First-principles data

CH5N5O6PbS (space group P-1) by r2SCAN+rVV10 shifted to the HSE06 gap => direct absorption edge (α = 1 μm⁻¹) 4.13 eV, calculated onset energy in excess of the band gap Eg 0.17 eV, direct absorption edge (α = 10 μm⁻¹) 4.52 eV, direct absorption coefficient at 589 nm 0.00 per μm, photovoltaic efficiency limit of a 0.5 μm film from direct optical transitions 0.0 %
Na4CoAuO5 (space group Cmcm) by r2SCAN+U shifted to the HSE06 gap => direct absorption edge (α = 1 μm⁻¹) 3.86 eV, calculated onset energy in excess of the band gap Eg 0.00 eV, direct absorption edge (α = 10 μm⁻¹) 4.03 eV, direct absorption coefficient at 589 nm 0.00 per μm, photovoltaic efficiency limit of a 0.5 μm film from direct optical transitions 0.1 %
CdUO2(TeO3)2 (space group C2/m) by r2SCAN+rVV10 shifted to the HSE06 gap => direct absorption edge (α = 1 μm⁻¹) 4.28 eV, calculated onset energy in excess of the band gap Eg 0.46 eV, direct absorption edge (α = 10 μm⁻¹) 4.72 eV, direct absorption coefficient at 589 nm 0.00 per μm, photovoltaic efficiency limit of a 0.5 μm film from direct optical transitions 0.0 %
C8H6FNO (space group P2_1) by r2SCAN+rVV10 shifted to the HSE06 gap => direct absorption edge (α = 1 μm⁻¹) 4.34 eV, calculated onset energy in excess of the band gap Eg 0.29 eV, direct absorption edge (α = 10 μm⁻¹) 4.58 eV, direct absorption coefficient at 589 nm 0.00 per μm, photovoltaic efficiency limit of a 0.5 μm film from direct optical transitions 0.0 %
K3Er3NpS8 (space group R-3m) by r2SCAN+rVV10 shifted to the HSE06 gap (remark: 4f levels left out) => direct absorption edge (α = 1 μm⁻¹) 3.19 eV, calculated onset energy in excess of the band gap Eg 0.21 eV, direct absorption edge (α = 10 μm⁻¹) 4.06 eV, direct absorption coefficient at 589 nm 0.00 per μm, photovoltaic efficiency limit of a 0.5 μm film from direct optical transitions 1.3 %
C18H18Eu2N2O22 (space group P-1) by r2SCAN+rVV10 shifted to the HSE06 gap => direct absorption edge (α = 1 μm⁻¹) 2.85 eV, calculated onset energy in excess of the band gap Eg 0.03 eV, direct absorption edge (α = 10 μm⁻¹) 3.68 eV, direct absorption coefficient at 589 nm 0.00 per μm, photovoltaic efficiency limit of a 0.5 μm film from direct optical transitions 5.7 %
C2H8CdCl3N (space group P2_1/c) by r2SCAN+rVV10 shifted to the HSE06 gap => direct absorption edge (α = 1 μm⁻¹) 6.00 eV, calculated onset energy in excess of the band gap Eg 0.37 eV, direct absorption edge (α = 10 μm⁻¹) 6.28 eV, direct absorption coefficient at 589 nm 0.00 per μm, photovoltaic efficiency limit of a 0.5 μm film from direct optical transitions 0.0 %
EuAl2Si2O8 (space group P-3) by r2SCAN shifted to the HSE06 gap => direct absorption edge (α = 1 μm⁻¹) 4.61 eV, calculated onset energy in excess of the band gap Eg 1.64 eV, direct absorption edge (α = 10 μm⁻¹) 5.01 eV, direct absorption coefficient at 589 nm 0.00 per μm, photovoltaic efficiency limit of a 0.5 μm film from direct optical transitions 0.1 %
Sr4CoSbO8 (space group Cmmm) by r2SCAN+U shifted to the HSE06 gap => direct absorption edge (α = 1 μm⁻¹) 3.64 eV, calculated onset energy in excess of the band gap Eg 0.53 eV, direct absorption edge (α = 10 μm⁻¹) 3.72 eV, direct absorption coefficient at 589 nm 0.00 per μm, photovoltaic efficiency limit of a 0.5 μm film from direct optical transitions 1.0 %
Cs4TlF5 (space group I4) by r2SCAN shifted to the HSE06 gap => direct absorption edge (α = 1 μm⁻¹) 5.99 eV, calculated onset energy in excess of the band gap Eg 0.10 eV, direct absorption edge (α = 10 μm⁻¹) 5.99 eV, direct absorption coefficient at 589 nm 0.00 per μm, photovoltaic efficiency limit of a 0.5 μm film from direct optical transitions 0.0 %
C2H12Cl4N6Zn (space group P-1) by r2SCAN+rVV10 shifted to the HSE06 gap => direct absorption edge (α = 1 μm⁻¹) 6.44 eV, calculated onset energy in excess of the band gap Eg 0.09 eV, direct absorption edge (α = 10 μm⁻¹) 6.96 eV, direct absorption coefficient at 589 nm 0.00 per μm, photovoltaic efficiency limit of a 0.5 μm film from direct optical transitions 0.0 %
VF4 (space group C2/m) by r2SCAN+U+rVV10 shifted to the HSE06 gap => direct absorption edge (α = 1 μm⁻¹) 6.16 eV, calculated onset energy in excess of the band gap Eg 2.09 eV, direct absorption edge (α = 10 μm⁻¹) 6.23 eV, direct absorption coefficient at 589 nm 0.00 per μm, photovoltaic efficiency limit of a 0.5 μm film from direct optical transitions 0.0 %
Ca4HgBr8 (space group C2/m) by r2SCAN+rVV10 shifted to the HSE06 gap => direct absorption edge (α = 1 μm⁻¹) 4.48 eV, calculated onset energy in excess of the band gap Eg 0.19 eV, direct absorption edge (α = 10 μm⁻¹) 4.92 eV, direct absorption coefficient at 589 nm 0.00 per μm, photovoltaic efficiency limit of a 0.5 μm film from direct optical transitions 0.0 %
K3CdZn2F9 (space group P-3m1) by r2SCAN shifted to the HSE06 gap => direct absorption edge (α = 1 μm⁻¹) 7.71 eV, calculated onset energy in excess of the band gap Eg 1.89 eV, direct absorption edge (α = 10 μm⁻¹) 7.98 eV, direct absorption coefficient at 589 nm 0.00 per μm, photovoltaic efficiency limit of a 0.5 μm film from direct optical transitions 0.0 %
Na2CdSnS4 (space group I-4) by r2SCAN+rVV10 shifted to the HSE06 gap => direct absorption edge (α = 1 μm⁻¹) 3.05 eV, calculated onset energy in excess of the band gap Eg 0.08 eV, direct absorption edge (α = 10 μm⁻¹) 3.82 eV, direct absorption coefficient at 589 nm 0.00 per μm, photovoltaic efficiency limit of a 0.5 μm film from direct optical transitions 4.0 %
YBiTeO6 (space group P-31c) by r2SCAN shifted to the HSE06 gap + spin-orbit coupling => direct absorption edge (α = 1 μm⁻¹) 3.19 eV, calculated onset energy in excess of the band gap Eg 0.11 eV, direct absorption edge (α = 10 μm⁻¹) 3.74 eV, direct absorption coefficient at 589 nm 0.00 per μm, photovoltaic efficiency limit of a 0.5 μm film from direct optical transitions 2.8 %
C8H6N4OS (space group P-1) by r2SCAN+rVV10 shifted to the HSE06 gap => direct absorption edge (α = 1 μm⁻¹) 3.81 eV, calculated onset energy in excess of the band gap Eg 0.10 eV, direct absorption edge (α = 10 μm⁻¹) 3.90 eV, direct absorption coefficient at 589 nm 0.00 per μm, photovoltaic efficiency limit of a 0.5 μm film from direct optical transitions 0.2 %
SrPb5Br12 (space group C2/m) by r2SCAN shifted to the HSE06 gap + spin-orbit coupling => direct absorption edge (α = 1 μm⁻¹) 3.02 eV, calculated onset energy in excess of the band gap Eg 0.18 eV, direct absorption edge (α = 10 μm⁻¹) 3.62 eV, direct absorption coefficient at 589 nm 0.00 per μm, photovoltaic efficiency limit of a 0.5 μm film from direct optical transitions 4.4 %
CoGeF6 (space group R-3) by r2SCAN+U shifted to the HSE06 gap => direct absorption edge (α = 1 μm⁻¹) 6.07 eV, calculated onset energy in excess of the band gap Eg 0.87 eV, direct absorption edge (α = 10 μm⁻¹) 7.69 eV, direct absorption coefficient at 589 nm 0.00 per μm, photovoltaic efficiency limit of a 0.5 μm film from direct optical transitions 0.0 %
PrNdNb2O8 (space group I-4) by r2SCAN shifted to the HSE06 gap (remark: 4f levels left out) => direct absorption edge (α = 1 μm⁻¹) 5.76 eV, calculated onset energy in excess of the band gap Eg 0.09 eV, direct absorption edge (α = 10 μm⁻¹) 5.94 eV, direct absorption coefficient at 589 nm 0.00 per μm, photovoltaic efficiency limit of a 0.5 μm film from direct optical transitions 0.0 %
AgBiCdF6 (space group P-6) by r2SCAN shifted to the HSE06 gap + spin-orbit coupling => direct absorption edge (α = 1 μm⁻¹) 4.65 eV, calculated onset energy in excess of the band gap Eg 0.20 eV, direct absorption edge (α = 10 μm⁻¹) 5.52 eV, direct absorption coefficient at 589 nm 0.00 per μm, photovoltaic efficiency limit of a 0.5 μm film from direct optical transitions 0.0 %
ordered Cs1.5Rb0.5SeO3 (space group P-3m1) by r2SCAN+rVV10 shifted to the HSE06 gap => direct absorption edge (α = 1 μm⁻¹) 5.65 eV, calculated onset energy in excess of the band gap Eg 0.11 eV, direct absorption edge (α = 10 μm⁻¹) 5.71 eV, direct absorption coefficient at 589 nm 0.00 per μm, photovoltaic efficiency limit of a 0.5 μm film from direct optical transitions 0.0 %
Sr3OSe2 (space group C2/c) by r2SCAN+rVV10 shifted to the HSE06 gap => direct absorption edge (α = 1 μm⁻¹) 3.63 eV, calculated onset energy in excess of the band gap Eg 0.06 eV, direct absorption edge (α = 10 μm⁻¹) 4.21 eV, direct absorption coefficient at 589 nm 0.00 per μm, photovoltaic efficiency limit of a 0.5 μm film from direct optical transitions 0.8 %
C14H14O4 (space group P2_1) by r2SCAN+rVV10 shifted to the HSE06 gap => direct absorption edge (α = 1 μm⁻¹) 5.15 eV, calculated onset energy in excess of the band gap Eg 0.17 eV, direct absorption edge (α = 10 μm⁻¹) 5.93 eV, direct absorption coefficient at 589 nm 0.00 per μm, photovoltaic efficiency limit of a 0.5 μm film from direct optical transitions 0.0 %